At the r2SCAN level, CaAg2Ga3 (space group C2/m, no. 12) shows a Drude plasma energy ħΩ_p of 4.58 eV, a Fermi-surface rms average of v_F of 6.81 ×10⁵ m/s, a product of electrical resistivity ρ and carrier mean free path λ of 17.0 ×10⁻¹⁶ Ω m², a minimum unscreened plasma frequency of 3.84 eV, an ω_p,max of 5.49 eV and a resistivity–mean free path product along the best axis of 12.5 ×10⁻¹⁶ Ω m². At the r2SCAN level, Sr3Pd2Ag4 (space group C2/m, no. 12) shows a Drude plasma energy ħΩ_p of 4.57 eV, a Fermi-surface rms average of v_F of 8.03 ×10⁵ m/s, a product of electrical resistivity ρ and carrier mean free path λ of 19.6 ×10⁻¹⁶ Ω m², a minimum unscreened plasma frequency of 3.71 eV, an ω_p,max of 5.01 eV and a resistivity–mean free path product along the best axis of 16.2 ×10⁻¹⁶ Ω m². According to r2SCAN, La2CePt3Sn3 (space group Amm2, no. 38) has a Drude plasma energy ħΩ_p of 2.03 eV, a Fermi-surface rms average of v_F of 3.71 ×10⁵ m/s, a minimum unscreened plasma frequency of 1.60 eV and an ω_p,max of 2.66 eV. At the r2SCAN level, La2Pd4CuSn3 (space group P-4m2, no. 115) shows a Drude plasma energy ħΩ_p of 4.04 eV, a Fermi-surface rms average of v_F of 4.93 ×10⁵ m/s, a product of electrical resistivity ρ and carrier mean free path λ of 16.1 ×10⁻¹⁶ Ω m², a minimum unscreened plasma frequency of 3.26 eV, an ω_p,max of 4.38 eV and a resistivity–mean free path product along the best axis of 13.9 ×10⁻¹⁶ Ω m². At the r2SCAN level, Ta6CrRu (space group I4/mmm, no. 139) shows a Drude plasma energy ħΩ_p of 5.68 eV, a Fermi-surface rms average of v_F of 5.94 ×10⁵ m/s, a product of electrical resistivity ρ and carrier mean free path λ of 9.63 ×10⁻¹⁶ Ω m², a minimum unscreened plasma frequency of 4.23 eV, an ω_p,max of 6.28 eV and a resistivity–mean free path product along the best axis of 7.98 ×10⁻¹⁶ Ω m². At the r2SCAN level, Ti6FeSb2 (space group P-62m) shows a Drude plasma energy ħΩ_p of 2.69 eV, a Fermi-surface rms average of v_F of 2.42 ×10⁵ m/s, a product of electrical resistivity ρ and carrier mean free path λ of 17.0 ×10⁻¹⁶ Ω m², a minimum unscreened plasma frequency of 1.56 eV, an ω_p,max of 4.11 eV and a resistivity–mean free path product along the best axis of 7.54 ×10⁻¹⁶ Ω m². According to r2SCAN, Mn5Si (space group Cmmm, no. 65) has a Drude plasma energy ħΩ_p of 3.48 eV, a Fermi-surface rms average of v_F of 3.53 ×10⁵ m/s, a product of electrical resistivity ρ and carrier mean free path λ of 15.3 ×10⁻¹⁶ Ω m², a minimum unscreened plasma frequency of 2.69 eV, an ω_p,max of 3.87 eV and a resistivity–mean free path product along the best axis of 12.7 ×10⁻¹⁶ Ω m². According to r2SCAN, Mg4RhPtSn2 (space group P-6m2, no. 187) has a Drude plasma energy ħΩ_p of 4.68 eV, a Fermi-surface rms average of v_F of 9.86 ×10⁵ m/s, a product of electrical resistivity ρ and carrier mean free path λ of 22.7 ×10⁻¹⁶ Ω m², a minimum unscreened plasma frequency of 1.32 eV, an ω_p,max of 5.66 eV and a resistivity–mean free path product along the best axis of 15.7 ×10⁻¹⁶ Ω m². According to r2SCAN, Ca2Pd6As3 (space group P-62m, no. 189) has a Drude plasma energy ħΩ_p of 2.89 eV, a Fermi-surface rms average of v_F of 4.99 ×10⁵ m/s, a product of electrical resistivity ρ and carrier mean free path λ of 30.6 ×10⁻¹⁶ Ω m², a minimum unscreened plasma frequency of 2.63 eV, an ω_p,max of 3.34 eV and a resistivity–mean free path product along the best axis of 21.3 ×10⁻¹⁶ Ω m². According to r2SCAN, FeNi5Pd12 (space group Cmmm, no. 65) has a Drude plasma energy ħΩ_p of 5.52 eV, a Fermi-surface rms average of v_F of 4.75 ×10⁵ m/s, a product of electrical resistivity ρ and carrier mean free path λ of 10.1 ×10⁻¹⁶ Ω m², a minimum unscreened plasma frequency of 5.35 eV, an ω_p,max of 5.83 eV and a resistivity–mean free path product along the best axis of 8.85 ×10⁻¹⁶ Ω m². According to r2SCAN, Sc3Ru3Ge2P (space group P-62m, no. 189) has a Drude plasma energy ħΩ_p of 4.00 eV, a Fermi-surface rms average of v_F of 4.98 ×10⁵ m/s, a product of electrical resistivity ρ and carrier mean free path λ of 15.5 ×10⁻¹⁶ Ω m², a minimum unscreened plasma frequency of 0.98 eV, an ω_p,max of 6.80 eV and a resistivity–mean free path product along the best axis of 5.37 ×10⁻¹⁶ Ω m². At the r2SCAN level, NbZn13 (space group C2/m, no. 12) shows a Drude plasma energy ħΩ_p of 3.45 eV, a Fermi-surface rms average of v_F of 6.89 ×10⁵ m/s, a product of electrical resistivity ρ and carrier mean free path λ of 32.0 ×10⁻¹⁶ Ω m², a minimum unscreened plasma frequency of 2.91 eV, an ω_p,max of 4.20 eV and a resistivity–mean free path product along the best axis of 22.1 ×10⁻¹⁶ Ω m². According to r2SCAN, Sr2Mg6RhIr (space group Fm-3m, no. 225) has a Drude plasma energy ħΩ_p of 4.55 eV, a Fermi-surface rms average of v_F of 6.48 ×10⁵ m/s and a product of electrical resistivity ρ and carrier mean free path λ of 16.9 ×10⁻¹⁶ Ω m². According to r2SCAN, Ca3Mg7Rh4 (space group C2/m, no. 12) has a Drude plasma energy ħΩ_p of 3.39 eV, a Fermi-surface rms average of v_F of 5.17 ×10⁵ m/s, a product of electrical resistivity ρ and carrier mean free path λ of 23.5 ×10⁻¹⁶ Ω m², a minimum unscreened plasma frequency of 3.32 eV, an ω_p,max of 3.49 eV and a resistivity–mean free path product along the best axis of 22.2 ×10⁻¹⁶ Ω m². At the r2SCAN level, CoVS2 (space group Pnma, no. 62) shows a Drude plasma energy ħΩ_p of 1.66 eV, a Fermi-surface rms average of v_F of 2.09 ×10⁵ m/s, a product of electrical resistivity ρ and carrier mean free path λ of 40.0 ×10⁻¹⁶ Ω m², a minimum unscreened plasma frequency of 0.62 eV, an ω_p,max of 2.66 eV and a resistivity–mean free path product along the best axis of 15.3 ×10⁻¹⁶ Ω m². According to r2SCAN, Au2Zn (space group I4/mmm) has a Drude plasma energy ħΩ_p of 8.55 eV, a Fermi-surface rms average of v_F of 13.4 ×10⁵ m/s, a product of electrical resistivity ρ and carrier mean free path λ of 9.22 ×10⁻¹⁶ Ω m², a minimum unscreened plasma frequency of 8.51 eV, an ω_p,max of 8.62 eV and a resistivity–mean free path product along the best axis of 9.13 ×10⁻¹⁶ Ω m². According to r2SCAN, ordered Ba0.8Sr0.2 (space group R-3m, no. 166) has a Drude plasma energy ħΩ_p of 1.84 eV, a Fermi-surface rms average of v_F of 3.34 ×10⁵ m/s, a product of electrical resistivity ρ and carrier mean free path λ of 51.9 ×10⁻¹⁶ Ω m², a minimum unscreened plasma frequency of 1.78 eV, an ω_p,max of 1.95 eV and a resistivity–mean free path product along the best axis of 47.7 ×10⁻¹⁶ Ω m². At the r2SCAN level, YNi4Ge (space group Cmmm, no. 65) shows a Drude plasma energy ħΩ_p of 4.37 eV, a Fermi-surface rms average of v_F of 3.95 ×10⁵ m/s, a product of electrical resistivity ρ and carrier mean free path λ of 11.2 ×10⁻¹⁶ Ω m², a minimum unscreened plasma frequency of 3.81 eV, an ω_p,max of 5.03 eV and a resistivity–mean free path product along the best axis of 9.49 ×10⁻¹⁶ Ω m². According to r²SCAN+rVV10, BaPdPtSb2 (space group I4/mmm, no. 139) has a Drude plasma energy ħΩ_p of 3.72 eV, a Fermi-surface rms average of v_F of 5.99 ×10⁵ m/s, a product of electrical resistivity ρ and carrier mean free path λ of 23.1 ×10⁻¹⁶ Ω m², a minimum unscreened plasma frequency of 2.46 eV, an ω_p,max of 4.21 eV and a resistivity–mean free path product along the best axis of 18.2 ×10⁻¹⁶ Ω m². At the r2SCAN level, Ca2Co2Rh3B4 (space group Fmmm, no. 69) shows a Drude plasma energy ħΩ_p of 3.27 eV, a Fermi-surface rms average of v_F of 3.62 ×10⁵ m/s, a product of electrical resistivity ρ and carrier mean free path λ of 18.1 ×10⁻¹⁶ Ω m², a minimum unscreened plasma frequency of 2.96 eV, an ω_p,max of 3.60 eV and a resistivity–mean free path product along the best axis of 14.7 ×10⁻¹⁶ Ω m². At the r2SCAN level, BaIrP (space group Cmce) shows a Drude plasma energy ħΩ_p of 1.80 eV, a Fermi-surface rms average of v_F of 3.11 ×10⁵ m/s, a product of electrical resistivity ρ and carrier mean free path λ of 50.0 ×10⁻¹⁶ Ω m², a minimum unscreened plasma frequency of 1.32 eV, an ω_p,max of 2.01 eV and a resistivity–mean free path product along the best axis of 40.8 ×10⁻¹⁶ Ω m². According to r2SCAN, Nb3S (space group I-42m) has a Drude plasma energy ħΩ_p of 2.18 eV, a Fermi-surface rms average of v_F of 2.41 ×10⁵ m/s, a product of electrical resistivity ρ and carrier mean free path λ of 27.1 ×10⁻¹⁶ Ω m², a minimum unscreened plasma frequency of 1.83 eV, an ω_p,max of 2.75 eV and a resistivity–mean free path product along the best axis of 19.0 ×10⁻¹⁶ Ω m². According to r2SCAN, NiSn6Bi (space group C2/m, no. 12) has a Drude plasma energy ħΩ_p of 3.49 eV, a Fermi-surface rms average of v_F of 5.68 ×10⁵ m/s, a product of electrical resistivity ρ and carrier mean free path λ of 24.9 ×10⁻¹⁶ Ω m², a minimum unscreened plasma frequency of 3.36 eV, an ω_p,max of 3.68 eV and a resistivity–mean free path product along the best axis of 23.1 ×10⁻¹⁶ Ω m². At the r2SCAN level, La2AgAl7 (space group P4mm, no. 99) shows a Drude plasma energy ħΩ_p of 2.41 eV, a Fermi-surface rms average of v_F of 4.51 ×10⁵ m/s, a product of electrical resistivity ρ and carrier mean free path λ of 41.5 ×10⁻¹⁶ Ω m², a minimum unscreened plasma frequency of 1.95 eV, an ω_p,max of 2.61 eV and a resistivity–mean free path product along the best axis of 36.3 ×10⁻¹⁶ Ω m². At the r2SCAN level, La3RhPd2In3 (space group P-62m, no. 189) shows a Drude plasma energy ħΩ_p of 3.41 eV, a Fermi-surface rms average of v_F of 4.01 ×10⁵ m/s, a product of electrical resistivity ρ and carrier mean free path λ of 18.0 ×10⁻¹⁶ Ω m², a minimum unscreened plasma frequency of 3.17 eV, an ω_p,max of 3.84 eV and a resistivity–mean free path product along the best axis of 14.3 ×10⁻¹⁶ Ω m². At the r²SCAN+rVV10 level, CaLaSe2 (space group I41/amd, no. 141) shows a Drude plasma energy ħΩ_p of 3.66 eV, a Fermi-surface rms average of v_F of 5.95 ×10⁵ m/s, a product of electrical resistivity ρ and carrier mean free path λ of 22.8 ×10⁻¹⁶ Ω m², a minimum unscreened plasma frequency of 3.06 eV, an ω_p,max of 3.93 eV and a resistivity–mean free path product along the best axis of 20.1 ×10⁻¹⁶ Ω m². According to r2SCAN, Ba6Rh2PdAg (space group R3, no. 146) has a Drude plasma energy ħΩ_p of 2.19 eV, a Fermi-surface rms average of v_F of 3.25 ×10⁵ m/s, a product of electrical resistivity ρ and carrier mean free path λ of 35.3 ×10⁻¹⁶ Ω m², a minimum unscreened plasma frequency of 1.91 eV, an ω_p,max of 2.66 eV and a resistivity–mean free path product along the best axis of 25.5 ×10⁻¹⁶ Ω m². At the r2SCAN level, Y2ZnIn3 (space group P63/mmc, no. 194) shows a Drude plasma energy ħΩ_p of 3.54 eV, a Fermi-surface rms average of v_F of 5.28 ×10⁵ m/s, a product of electrical resistivity ρ and carrier mean free path λ of 21.7 ×10⁻¹⁶ Ω m², a minimum unscreened plasma frequency of 3.46 eV, an ω_p,max of 3.69 eV and a resistivity–mean free path product along the best axis of 20.9 ×10⁻¹⁶ Ω m². According to r2SCAN, Mn3Fe3Si2 (space group R3m) has a Drude plasma energy ħΩ_p of 2.72 eV, a Fermi-surface rms average of v_F of 2.61 ×10⁵ m/s, a product of electrical resistivity ρ and carrier mean free path λ of 19.1 ×10⁻¹⁶ Ω m², a minimum unscreened plasma frequency of 1.66 eV, an ω_p,max of 3.12 eV and a resistivity–mean free path product along the best axis of 14.7 ×10⁻¹⁶ Ω m². According to r2SCAN, K5TeO6 (space group C2/m) has a Drude plasma energy ħΩ_p of 0.59 eV, a Fermi-surface rms average of v_F of 0.54 ×10⁵ m/s, a product of electrical resistivity ρ and carrier mean free path λ of 82.4 ×10⁻¹⁶ Ω m², a minimum unscreened plasma frequency of 0.35 eV, an ω_p,max of 0.74 eV and a resistivity–mean free path product along the best axis of 53.5 ×10⁻¹⁶ Ω m². According to r2SCAN, Sc6Mg5Ag (space group Cmmm, no. 65) has a Drude plasma energy ħΩ_p of 3.10 eV, a Fermi-surface rms average of v_F of 3.09 ×10⁵ m/s, a product of electrical resistivity ρ and carrier mean free path λ of 17.5 ×10⁻¹⁶ Ω m², a minimum unscreened plasma frequency of 2.71 eV, an ω_p,max of 3.35 eV and a resistivity–mean free path product along the best axis of 15.1 ×10⁻¹⁶ Ω m². According to r2SCAN, Zn15Ga (space group P-6m2, no. 187) has a Drude plasma energy ħΩ_p of 7.61 eV, a Fermi-surface rms average of v_F of 12.9 ×10⁵ m/s, a product of electrical resistivity ρ and carrier mean free path λ of 11.9 ×10⁻¹⁶ Ω m², a minimum unscreened plasma frequency of 7.08 eV, an ω_p,max of 8.58 eV and a resistivity–mean free path product along the best axis of 10.4 ×10⁻¹⁶ Ω m².